DFT results

| formula | space group | functional | result |
|---|---|---|---|
| LaAl3C3 | Pm-3n | r2SCAN | volume of the unit cell (Z = 2) 185.8 Å³; volume per atom 13.27 Å³ |
| Ru2Ni | Fm-3m, no. 225 | revPBE | volume of the unit cell 179.1 Å³; number of formula units Z 4 |